Formula & Symmetry & Method & Result \\
\hline
Sc4AgZn & P4/mmm & DFT (PBEsol) & cell volume 123.6 Å³; number of formula units Z 1 \\
monoclinic Gd$_{2}$O$_{3}$ & - & r2SCAN meta-GGA & cell volume (30 atoms) 434.1 Å³ \\